| crystal | symmetry | functional | result |
|---|---|---|---|
| MgIn(BO<sub>3</sub>)<sub>2</sub> | #148 | r²SCAN | unit cell volume (hexagonal axes) 301.5 Å³; number of atoms in the cell 30 |
| Mo<sub>2</sub>S<sub>3</sub>Se | #156 | PBE+D3(BJ) | unit cell volume 106.9 Å³; number of formula units Z 1 |
| delafossite CuAlO2 | R-3m | r²SCAN | cell volume (hexagonal axes) 118.8 Å³; number of atoms in the cell 12 |
| CsKNa2Te2 | P-3m1 | GGA-PBEsol | unit-cell volume 218.2 Å³; number of formula units Z 1; volume per atom 36.37 Å³ |
| LaAu2Zn3 | P6/mmm | SevenNet-l3i5 (machine-learned potential) | conventional cell volume 119.8 Å³; number of atoms in the cell 6; volume per atom 19.96 Å³ |
| NiRh<sub>6</sub>Zn | #12 | r²SCAN | cell volume (16 atoms) 213.3 Å³; volume per atom 13.33 Å³ |
| MoSi2-type Hf2Cu | I4/mmm | SevenNet-l3i5 (machine-learned potential) | conventional cell volume 112.3 Å³; number of formula units Z 2; volume per atom 18.72 Å³ |
| Li<sub>2</sub>ZrN<sub>2</sub> | #164 | GGA-PBEsol | unit cell volume 49.92 Å³; number of formula units Z 1; volume per atom 9.984 Å³ |
| NbGaN2 | P3m1 | rVV10 | cell volume V 52.17 Å³; number of atoms in the cell 4 |
| NbZn2Tl | P4/mmm | optB88-vdW | unit cell volume 70.03 Å³; number of atoms in the cell 4 |
| ordered InAs<sub>0.25</sub>Sb<sub>0.75</sub> | #115 | PET-MAD-S 1.6 (machine-learned potential) | unit-cell volume 265.8 Å³; number of atoms in the cell 8 |
| Ba2SCl2 | P-3m1 | HSE06+D3 | volume of the unit cell 161.5 Å³; number of formula units Z 1 |
| RhAl | #156 | GGA-PBE | unit-cell volume 59.12 Å³; number of atoms in the cell 4 |
| Mg<sub>7</sub>NiO<sub>8</sub> | #123 | r2SCAN+U | conventional cell volume (Z = 1) 148.3 Å³ |
| V<sub>5</sub>Pt | #65 | r²SCAN | unit cell volume 161.4 Å³; number of atoms in the cell 12; volume per atom 13.45 Å³ |
| MgSbF5 | P21/c | GGA-PBE | unit-cell volume (Z = 4) 404.0 Å³; volume per atom 14.43 Å³ |